MoTe2 [P21/m] by r2SCAN+D4 => sliding energy barrier 3.03 meV Å⁻², interlayer sliding barrier (at the harder gap if there are two) 3.03 meV Å⁻²
Sr2HgF6 [Immm, No. 71] by HSE06+BSE => ground-state direct-exciton binding energy 1.741 eV, n(589 nm) with excitonic effects 1.651
HfTi3C3Si [R3m, No. 160], -0.5% uniaxial strain along [0001] by HSE06 hybrid DFT => DOS within ~0.2 eV of E_F 0.230 states/eV per atom, E(ε) − E(0) 0.306 meV atom⁻¹, uniaxial stress (tension positive) -1.636 GPa
NbSi2/InAlAs2(001) Schottky contact by r2SCAN with HSE06 band edges (remark: this method failed a lab check: a barrier's change between two contacts on one III–V crystal; this method failed a lab check: a barrier's change between two nitrides or other such compounds on Si or Ge) => barrier height Φ_Bn 0.53 eV, barrier height Φ_Bp 0.83 eV
CaLaInSn [Pmmm, No. 47] by r2SCAN meta-GGA => volume-normalized absorption cross section of a small nanosphere in water (400–700 nm) 20 μm²/μm³, volume-normalized absorption cross section of a small nanosphere in water (700–1350 nm) 6.7 μm²/μm³
KSnPS4 [P21/c, No. 14], In incorporated on the Sn sublattice, in the growth that favours it most by r2SCAN with HSE06 band edges => energy of defect formation with the Fermi level at the gap centre 0.87 eV
Y2Rh3Si5 [C2/c] by r2SCAN meta-GGA => bulk elastic modulus 157 GPa
Li2Mg3F8 [P43212], (100) surface by r2SCAN+rVV10 => surface energy per unit area 0.43 J m-2
PoBiBr [P3m1], +1% uniaxial strain along [11-20] by HSE06+D3 => computed lowest direct bandgap 1.217 eV, median of the energy distribution of optical transitions 3.862 eV, E(ε) − E(0) -0.350 meV atom⁻¹, uniaxial stress (tension positive) 0.402 GPa
CdCN2 [R-3m, No. 166], antisite Cd on the N sublattice, in equilibrium with the phases into which the crystal would decompose by r2SCAN with HSE06 band edges (remark: further charges may be stable) => defect formation energy of the -3 charge state for E_F at the valence band edge 13.88 eV
LiCo(SO4)F [P-1, No. 2] by r2SCAN+U => elastic constant C11 137 GPa, elastic constant C12 53.5 GPa, elastic constant C13 40.3 GPa, elastic constant C22 121 GPa, elastic constant C23 46.3 GPa, elastic constant C33 88.2 GPa
amorphous Si36H35N29 at 2.274 g/cm³ by r2SCAN+rVV10 (remark: a learned potential made the glass) => glass-limit thermal conductivity at 300 K from Cahill's formula 1.4 W m-1 K-1, Cahill–Pohl κ_min in the high-temperature limit 1.8 W m-1 K-1, longitudinal sound velocity 7.50 km/s, shear wave velocity 4.20 km/s